DFT results

We ran r2SCAN with HSE06's shift on amorphous Ga63Sn37 oxide (remark: a learned potential made the glass) and found that its refractive index at 633 nm is 1.985.

When melt-quenched amorphous Zn34.4Sn8.1Ga2.7O54.8 is calculated with r2SCAN with HSE06's shift (remark: a learned potential made the glass), the refractive index at 633 nm is 2.066.